First-principles data

1. K2SrO2 (P-3m1): WC computed minimum direct band gap 0.213 eV
2. CaTiF6 (calcium fluorotitanate) (Fm-3m): TM computed minimum direct band gap 4.845 eV
3. PbHgSe2 (R3m): rVV10 computed minimum direct band gap 0.786 eV
4. K2PdS2 (Cmc21): BLYP computed minimum direct band gap 1.538 eV